compound & space group & method & result \\
\hline
KTiO$_{5}$As & Pna2$_{1}$ & r2SCAN+D3 & cell volume V 921.0 Å³; number of atoms in the cell 64 \\
ZnHgCdMgS$_{4}$ & P3 & DFT (PBEsol) & unit cell volume 550.7 Å³; number of atoms in the cell 24 \\
LuLiK$_{2}$Cl$_{6}$ & R$\bar{3}$m & WC & cell volume V (hexagonal axes) 1585 Å³; number of atoms in the cell 60 \\
InBr$_{3}$ & C2/m & r2SCAN+D4 & cell volume (Z = 4) 506.8 Å³; volume per atom 31.68 Å³ \\
BaSrTi2Se6 & P4/mmm & DFT (PBE) & volume of the conventional unit cell 258.0 Å³; number of atoms in the cell 10 \\
MnMoAs$_{2}$ & P2$_{1}$/m & r2SCAN meta-GGA & unit-cell volume (8 atoms) 132.8 Å³ \\
CsRbCd2OSe2 & P-1 & r2SCAN meta-GGA & volume of the unit cell 402.3 Å³; number of formula units Z 2 \\
V$_{2}$HfO$_{6}$ & C2/m & r2SCAN+U & volume of the unit cell (Z = 2) 245.0 Å³; volume per atom 13.61 Å³ \\
GaInO$_{3}$ II & - & r2SCAN meta-GGA & conventional cell volume (Z = 2) 115.0 Å³; volume per atom 11.50 Å³ \\
SnZr$_{2}$HfC$_{4}$ & P3m1 & PET-OMAD-S (machine-learned potential) & unit-cell volume (8 atoms) 127.7 Å³; volume per atom 15.96 Å³ \\
Zn$_{2}$SeTe & P3m1 & DFT (PBEsol) & conventional cell volume 200.8 Å³; number of atoms in the cell 8; volume per atom 25.10 Å³ \\
Ti$_{2}$SnSrO$_{6}$ & P4/mmm & DFT (PBEsol) & unit-cell volume (10 atoms) 118.3 Å³ \\
RuTiTeO$_{7}$ & P2$_{1}$/c & r2SCAN+rVV10 & cell volume (Z = 4) 432.4 Å³ \\
VOF & P2$_{1}$/c & r2SCAN+rVV10 & volume of the unit cell 129.4 Å³; number of atoms in the cell 12; volume per atom 10.78 Å³ \\
CuC$_{5}$N$_{3}$H$_{4}$S & P2$_{1}$ & CHGNet 0.3.0+D3(BJ) (machine-learned potential) & unit cell volume (28 atoms) 295.3 Å³ \\
TiTe$_{3}$ & P4/mmm & MS-PBEl & unit cell volume (Z = 1) 114.0 Å³ \\
NiCdZnSn & P3m1 & SevenNet-l3i5 (machine-learned potential) & unit cell volume (Z = 1) 78.59 Å³ \\
CuPt$_{5}$W$_{4}$ & P4/mmm & r2SCAN meta-GGA & unit cell volume (Z = 1) 149.2 Å³ \\
WTa$_{2}$Sb & P4$_{2}$/mmc & r2SCAN+rVV10 & volume of the conventional unit cell 140.0 Å³; number of atoms in the cell 8; volume per atom 17.50 Å³ \\
GdFe2Si2 & I4/mmm & r2SCAN meta-GGA & unit cell volume 157.8 Å³; number of formula units Z 2; volume per atom 15.78 Å³ \\
ScTe & Cmcm & PET-MAD-S 1.6 (machine-learned potential) & conventional cell volume 406.5 Å³; number of atoms in the cell 16; volume per atom 25.41 Å³ \\
TiCsPSe$_{5}$ & P$\bar{1}$ & r2SCAN+rVV10 & unit cell volume (Z = 2) 466.2 Å³; volume per atom 29.14 Å³ \\
BiSe & P6$_{3}$mc & PBE+D3(BJ) & conventional cell volume 119.7 Å³; number of atoms in the cell 4 \\
GaLaSrO$_{4}$ & I4mm & r2SCAN meta-GGA & volume of the conventional unit cell (Z = 2) 186.3 Å³ \\
ordered HgS0.25Se0.25Te0.5 & C2 & PET-OMat-S+D3(BJ) (machine-learned potential) & unit cell volume (16 atoms) 499.8 Å³ \\
Ag3CrH6 & C2/m & DFT (PBEsol) & unit-cell volume (Z = 2) 184.1 Å³ \\
Sn$_{3}$CuCa$_{2}$ & Pmm2 & r2SCAN meta-GGA & volume of the conventional unit cell 162.4 Å³; number of atoms in the cell 6 \\
antifluorite Rh$_{2}$P & - & DFT (PBEsol) & cell volume (Z = 4) 164.8 Å³ \\
Ta$_{2}$SrBaO$_{6}$ & P4/mmm & MACE-MPA-0 (machine-learned potential) & volume of the unit cell 137.5 Å³; number of atoms in the cell 10 \\
LuAuSi & P-6m2 & PET-OMat-S (machine-learned potential) & volume of the unit cell 115.3 Å³; number of atoms in the cell 6 \\
C3F6 & P-1 & r2SCAN+D4 & conventional cell volume (Z = 2) 221.7 Å³ \\
Zr$_{2}$HfS$_{6}$ & P$\bar{3}$1m & DFT-LDA & conventional cell volume (Z = 1) 185.1 Å³ \\